First-principles data

Within GGA-PBEsol, Hf₂MoPd (space group Cmmm, #65) (remark: doubtful: it relaxed to a cell whose proportions differ from the given one's by over 8%) is found to have a unit cell volume (8 atoms) of 141.1 Å³. Within r²SCAN, TiFePd₆ (space group P6₃/mmc, #194) is found to have a unit cell volume of 233.8 Å³, a number of formula units Z of 2 and a volume per atom of 14.61 Å³.